- L10 MnGa: DFT (PBEsol) (remark: other calculations of this phase find no net moment) total spin moment 2.53 μB per formula unit